Calculated properties

Formula	Space group	Functional	Remark	Result
I41md NbP(101) on P63/mmc YCuO2(10-10)	-	r2SCAN+rVV10	this method failed a lab check: work of separation	work of separation 1.31 J/m²
orthorhombic SnAu	Pnma, #62	r2SCAN meta-GGA	-	superconducting gap 0.41 meV; gap spread 26 %; London penetration depth 34 nm; coherence length 330 nm; Sommerfeld coefficient with phonon enhancement 3.4 mJ/(K² mol of formula units); states of both spins at Fermi level 0.41 per eV per atom